Calculated properties

Calculations on S on the Cd site in CdMg<sub>4</sub>S<sub>5</sub> in #119 with r2SCAN with HSE06 band edges yield a (-1/-2) level relative to the valence band maximum of 2.46 eV and a (-1/-2) level's depth below the conduction band minimum of 1.28 eV. Calculations on Bi8Rh8O27 in R3m with DFT (r2SCAN) yield a nearest-neighbour bond length d(Rh–O) of 1.96 Å and a nearest-neighbour bond length d(Bi–O) of 2.09 Å. Calculations on Cu<sub>7</sub>CaO<sub>12</sub> in #204 with DFT (r2SCAN) yield a volume dependence of the magnetic moment, ∂ln m/∂ln V of 1.40 and a bulk modulus (K) of 197 GPa. With MS-PBEl, we obtain for Ir<sub>2</sub>EuGe<sub>2</sub> in #139 a density of states within about 0.2 eV of the Fermi energy of 0.749 states/eV per atom, a spin polarisation of the electronic states near the Fermi level of 60.43 % and a maximum local spin moment of 6.490 μB. With DFT (r2SCAN), we obtain for MgCa<sub>2</sub>GeN in #123 a N-site V<sub>zz</sub> of 1.45 ×10²¹ V/m², a (V<sub>xx</sub> − V<sub>yy</sub>)/V<sub>zz</sub> at the N site of 0.00, a magnitude of C<sub>Q</sub>(N) of 0.717 MHz and a highest ν<sub>NQR</sub>(N) of 0.538 MHz. Calculations on Ag<sub>5</sub>Te<sub>6</sub> in #12 with r2SCAN+rVV10 yield an ε<sub>2</sub>^inter(0.5 eV) of 135, an ε<sub>2</sub>^inter(0.75 eV) of 75, an ε<sub>2</sub>^inter(1 eV) of 35, an ε<sub>2</sub>^inter(1.25 eV) of 17, an ε<sub>2</sub>^inter(1.5 eV) of 9.0 and an ε<sub>2</sub>^inter(2 eV) of 3.7. With r2SCAN with HSE06 band edges, we obtain for Ga on the Cu site in delafossite GaCuO<sub>2</sub> in #166 (remark: further charges may be stable) a (+2/+1) level relative to the valence band maximum of 0.61 eV, a (+2/+1) level's depth below the conduction band minimum of 1.84 eV, a (+1/0) level relative to the valence band maximum of 1.31 eV and a (+1/0) level's depth below the conduction band minimum of 1.14 eV. With DFT-LDA, we obtain for TaS<sub>3</sub> in #63 (remark: doubtful: it includes the strain energy of another functional's geometry) a formation energy from the elements of -1.0 eV/atom. Calculations on ScY<sub>3</sub>O<sub>6</sub> in #148 (-1% uniaxial strain along [11-20]) with DFT (PBEsol) (remark: without LO-TO splitting) yield a maximum zone-center phonon frequency (no LO-TO splitting) of 633 cm⁻¹. With hybrid DFT (HSE06), we obtain for AlNi<sub>2</sub>Hf<sub>2</sub>As in #122 (remark: doubtful) a direction-averaged hole mass m<sub>h</sub> (harmonic mean) of 0.491 m0. With DFT (r2SCAN), we obtain for the (10-1) surface of LaBaBS<sub>4</sub> in #11 (B-terminated, with S beneath) a γ<sub>surf</sub> of 0.4 J m⁻². Calculations on In<sub>2</sub>AgSc<sub>3</sub> in #123 with DFT (r2SCAN) yield a K<sub>0</sub> of 77 GPa. Calculations on Ba2 Hf1 Mn1 O6 in Fm-3m with PET-OMat-S (machine-learned potential) (remark: not the ground state; without LO-TO splitting) yield a maximum zone-center phonon frequency (no LO-TO splitting) of 695 cm⁻¹. Calculations on GaAgSr<sub>2</sub>F<sub>8</sub> in #12 with DFT (r2SCAN) yield a highest infrared-active longitudinal optical mode frequency of 545 cm⁻¹. With hybrid DFT (HSE06), we obtain for an interstitial Ni atom in a-O-Nb (28.6 at.% Nb, balance O) (remark: this method failed its lab check; a learned potential made the glass; the carrier often lies away from the defect) a σ of ε(+1/0) − E<sub>VBM</sub> over sites of 0.15 eV. With DFT (r2SCAN), we obtain for SnMgN<sub>2</sub> in #122 (remark: signs depend on the cell's orientation) an ionic part of the EO coefficient r<sub>63</sub> of 1.28 pm/V and an ionic part of the EO coefficient r<sub>41</sub> of 1.05 pm/V.